First-principles data

With DFT-HSE06, we obtain for hexagonal Sc2InN (space group P6_3/mmc, hexagonal) a theoretical band gap of 0.00 eV.

Calculations on cubic Ra2CmRuO6 (space group Fm-3m, cubic) with DFT-r2SCAN yield a nearest neighbours (Ru–O) of 1.97 Å, a nearest neighbours (Cm–O) of 2.30 Å and a nearest neighbours (Ra–O) of 3.02 Å.